Computed values

[rev-vdW-DF2] InBN₂ (space group P-6m2): unit cell volume (Z = 1) = 60.98 Å³
[r2SCAN+U] FeCr(PO₄)₂ (space group P2₁/m): unit cell volume = 265.2 Å³, number of formula units Z = 2, volume per atom = 11.05 Å³
[revPBE0] InAl₅PSb₅ (space group P3m1): unit cell volume = 347.2 Å³, number of formula units Z = 1
[optB86b-vdW] K₂PdTe₂ (space group Immm): unit cell volume = 319.7 Å³, number of formula units Z = 2, volume per atom = 31.97 Å³
[DFT-PBEsol] SiGe₃O₈ (space group Immm): unit cell volume = 216.5 Å³, number of formula units Z = 2
[DFT-r2SCAN] K₂LiAsF₆ (space group Pmmn): unit cell volume (Z = 2) = 288.2 Å³, volume per atom = 14.41 Å³
[HSEsol] Sr₃SbBr₃ (space group R-3c): unit cell volume (hexagonal axes) = 1403 Å³, number of atoms in the cell = 42, volume per atom = 33.41 Å³
[DFT-HSE06] CoBiS₂ (space group C2/m): unit cell volume (Z = 2) = 157.4 Å³
[SevenNet-l3i5 (machine-learned potential)] NiWO₄ (nickel(II) tungstate) (space group P2/c) (remark: not the ground state): unit cell volume = 134.9 Å³, number of atoms in the cell = 12
[DFT (LDA)] B2 nickel monoaluminide (space group Pm-3m): unit cell volume (2 atoms) = 22.71 Å³
[DFT-r2SCAN] Ca₂ScRh₄Sb₃ (space group P-4m2): unit cell volume (10 atoms) = 208.3 Å³
[DFT-PBE] chalcopyrite silver gallium ditelluride: unit cell volume = 504.0 Å³, number of atoms in the cell = 16
[DFT-PBEsol] Ag3AuSe2 (space group R-3c): unit cell volume (hexagonal axes, 36 atoms) = 750.5 Å³
[MACE-MPA-0 (machine-learned potential)] Ba4BiAsO8 (space group Cmmm): unit cell volume (28 atoms) = 489.2 Å³
[HISS] Ir2ZnZr (space group I4/mmm): unit cell volume (Z = 2) = 123.2 Å³
[DFT-r2SCAN] TiCu₆Al (space group Pmm2): unit cell volume (8 atoms) = 98.79 Å³
[DFT-r2SCAN] ThPd₂ (space group I4/mmm): unit cell volume (18 atoms) = 387.5 Å³
[DFT-r2SCAN] CoNi₃Cu₂Sn₂ (space group Fmmm): unit cell volume = 411.7 Å³, number of formula units Z = 4
[PET-OMat-S (machine-learned potential)] TiTaCo₆ (space group P4/mmm): unit cell volume (Z = 1) = 93.77 Å³
[DFT-HSE06] LuHf₂O₄N (space group Cmcm): unit cell volume (32 atoms) = 459.2 Å³
[DFT-r2SCAN] Sc4ZnAl3 (space group Im-3m): unit cell volume (Z = 2) = 304.8 Å³, volume per atom = 19.05 Å³
[r2SCAN-L] Al₅Sb₃Se₃ (space group Pmm2): unit cell volume (11 atoms) = 310.5 Å³, volume per atom = 28.22 Å³
[DFT-PBEsol] Ir2PdNi3Si3 (space group Amm2): unit cell volume (18 atoms) = 219.2 Å³
[DFT-PBE] Hf₂SnSiO₈ (space group Cmmm): unit cell volume = 274.7 Å³, number of formula units Z = 2, volume per atom = 11.44 Å³
[r2SCAN+rVV10] CrB-type scandium monosilicide (space group Cmcm): unit cell volume = 143.8 Å³, number of atoms in the cell = 8
[PET-OMAD-S (machine-learned potential)] Pd₄Au (space group Fmmm): unit cell volume = 300.0 Å³, number of atoms in the cell = 20, volume per atom = 15.00 Å³
[DFT-r2SCAN] TiTaNbMo₃ (space group Cmm2): unit cell volume = 197.3 Å³, number of atoms in the cell = 12
[DFT-PBEsol] Sr₂InO₃F (space group P4/nmm): unit cell volume = 218.1 Å³, number of formula units Z = 2, volume per atom = 15.58 Å³
[DFT (LDA)] KSe₃ (space group C2): unit cell volume (16 atoms) = 452.8 Å³
[SevenNet-l3i5 (machine-learned potential)] CeRh₃B (space group Pm-3m): unit cell volume = 76.43 Å³, number of formula units Z = 1, volume per atom = 15.29 Å³
[SevenNet-l3i5 (machine-learned potential)] ZnAl₂PbO₆ (space group P-6m2): unit cell volume (10 atoms) = 119.1 Å³
[MEAM (force field)] Fe₂Co₃Ni₃ (space group P-4m2): unit cell volume (8 atoms) = 90.30 Å³, volume per atom = 11.29 Å³